Simulation summary

formula & space group & functional & remark & Pugh's ratio B/G & compressional wave velocity [km s⁻¹] & speed of sound (transverse waves) [km s⁻¹] & average sound velocity [km s⁻¹] & Debye characteristic temperature [K] & minimum lattice thermal conductivity [W/(m·K)] \\
\hline
BaIn2O4 & P21/c & r²SCAN & - & 2.65 & 5.22 & 2.61 & 2.93 & 356 & 0.96 \\
FePdP6 & No. 12 & r²SCAN & metallic, and in good metals electrons carry most of the heat & 1.36 & 7.90 & 4.81 & 5.31 & 635 & 1.6 \\
LaInF6 & No. 225 & r²SCAN & - & 2.90 & 5.56 & 2.70 & 3.04 & 326 & 0.79 \\
Co3RhTe8 & No. 12 & r2SCAN+rVV10 & metallic, and in good metals electrons carry most of the heat & 2.21 & 3.34 & 1.78 & 1.98 & 208 & 0.48 \\
CaCoAgGe & No. 129 & r²SCAN & metallic, and in good metals electrons carry most of the heat & 2.83 & 3.83 & 1.87 & 2.11 & 233 & 0.58 \\
SrYGa & No. 63 & r²SCAN & metallic, and in good metals electrons carry most of the heat & 1.30 & 3.81 & 2.35 & 2.59 & 238 & 0.45 \\
MnVAsO6 & No. 163 & r2SCAN+U & - & 2.16 & 6.73 & 3.60 & 4.03 & 548 & 1.6 \\
SrAg2CuF6 & P21/c & r²SCAN & - & 4.06 & 4.01 & 1.73 & 1.95 & 237 & 0.69 \\